{"formula": "NbGa3/3C-SiC(001) interface", "xc": "r2SCAN", "specific interfacial energy [J/m^2]": 2.16}
{"formula": "Lu3Si5/SiGe(110) interface", "xc": "r2SCAN", "specific interfacial energy [J/m^2]": 0.615}
{"formula": "C49-TiSi2 on Si(111), with segregated Al", "xc": "r2SCAN", "specific interfacial energy [J/m^2]": 1.32}
{"formula": "rhenium monosilicide/3C-SiC(001) interface", "xc": "r2SCAN", "specific interfacial energy [J/m^2]": 2.35}
{"formula": "platinum digermanide/silicon(111) interface", "xc": "r2SCAN", "specific interfacial energy [J/m^2]": 0.61}
{"formula": "palladium hydride/AlGaN2(000-1) interface", "xc": "r2SCAN", "specific interfacial energy [J/m^2]": 0.78}
{"formula": "YAu/O-terminated diamond(001) interface", "xc": "r2SCAN", "specific interfacial energy [J/m^2]": -6.96}